DFT results

Q: What does r²SCAN give for ThFe2 [Fd-3m]?
A: The magnetic moment per formula unit is 3.76 μB.

Task: estimate the r²SCAN result for CaAlO2 [Imma, no. 74].
Answer: magnetic moment per formula unit 0.00 μB

Q: What does r²SCAN give for C15 HfFe2?
A: The magnetic moment per formula unit is 3.7 μB.

Task: estimate the r²SCAN result for CaRhSn2 [Cmcm, no. 63].
Answer: magnetic moment per formula unit 0.00 μB